DFT results

Calculations on SrLaCuO4 (I4mm) with PET-MAD-S 1.6 (machine-learned potential) yield a unit cell volume (14 atoms) of 182.5 Å³.
Calculations on Ag$_3$Cu (P6$_3$/mmc, No. 194) with SG4 yield a unit cell volume of 123.6 Å³, a number of atoms in the cell of 8 and a volume per atom of 15.45 Å³.
Calculations on Sc$_2$PdAl (Fm$\bar{3}$m, No. 225) with r2SCAN meta-GGA yield a unit cell volume (16 atoms) of 301.4 Å³.
Calculations on La$_3$W$_2$N$_6$ (I4/mmm, No. 139) with r2SCAN meta-GGA yield a unit cell volume of 320.8 Å³, a number of atoms in the cell of 22 and a volume per atom of 14.58 Å³.
With DFT (PBE), we obtain for Au$_5$Ag$_3$Sn$_8$ (P$\bar{3}$m1, No. 164) a unit cell volume (16 atoms) of 388.7 Å³ and a volume per atom of 24.29 Å³.
Calculations on monoclinic Co$_4$Al$_{13}$ (C2/m, No. 12) with r2SCAN meta-GGA yield a unit cell volume of 1430 Å³, a number of atoms in the cell of 102 and a volume per atom of 14.02 Å³.
With HSE06 hybrid DFT, we obtain for Zn$_3$TeSe$_2$ (Imm2, No. 44) a unit cell volume (Z = 2) of 300.1 Å³.
Calculations on YIF$_8$ (P$\bar{1}$, No. 2) with r2SCAN+rVV10 yield a unit cell volume (Z = 8) of 1130 Å³.
With DFT-LDA, we obtain for Zn$_6$Te$_5$Se (P31m, No. 157) a unit cell volume (Z = 1) of 322.2 Å³.
With r2SCAN meta-GGA, we obtain for Ga2AlAs3 (Imm2) a unit cell volume of 273.6 Å³, a number of atoms in the cell of 12 and a volume per atom of 22.80 Å³.
Calculations on YZn$_5$ (P6/mmm, No. 191) with r2SCAN meta-GGA yield a unit cell volume of 99.30 Å³ and a number of formula units Z of 1.
Calculations on KNaNb2S6 (Cm) with DFT-LDA yield a unit cell volume of 422.5 Å³ and a number of formula units Z of 2.